We ran r2SCAN+U, with HSE06's ε∞ on LaMo₂O₆ (space group P2₁) and found that its wavenumber of the highest vibrational mode at the Brillouin zone center with TO–LO splitting is 756 cm⁻¹ and its static birefringence Δn(0) is 1.54.
We ran r²SCAN on TiFe₁₄Ga (space group Cmmm) and found that its ρλ along the worst axis is 14.4 ×10⁻¹⁶ Ω m² and its degree of transport spin polarisation is 45 %.
When Sc4C3 (space group I-43d) (+1% biaxial strain in the (001) plane) is calculated with GGA-PBEsol, the theoretical bandgap is 0.21 eV.
We ran r2SCAN+rVV10 with HSE06 band edges on interstitial S in CsLiHgS2 (space group Cmme) (in the growth that favours it most) and found that its defect formation energy at mid-gap is 0.97 eV.
We ran r2SCAN+SOC on CB electrons in Li₂In₂GeS₆ (space group Cc) and found that its Seebeck coefficient S at T = 600 K and doping concentration 1e+18 cm⁻³ is -484 uV/K, its Seebeck coefficient S at T = 600 K and doping concentration 1e+19 cm⁻³ is -289 uV/K and its Seebeck coefficient S at T = 600 K and doping concentration 1e+20 cm⁻³ is -120 uV/K.
We ran r2SCAN+rVV10 on Na₆MgBr₆Cl₂ (space group Fm3̄m) and found that its m_e* is 0.35 mₑ.
When double perovskite NaBa₂IO₆ is calculated with r²SCAN, the E_hull is 0.0 meV atom⁻¹, the cohesion energy is 4.35 eV/atom, the crystal density is 5.95 g/cm^3 and the DFT+SOC formation energy is -1.995 eV/atom.
When SrCuZn₁₁ (space group C2/m) is calculated with r²SCAN, the reflectivity for light of wavelength 450 nm is 73 %, the reflectivity for light of wavelength 550 nm is 72 %, the reflectivity for light of wavelength 633 nm is 73 % and the reflectivity for light of wavelength 650 nm is 74 %.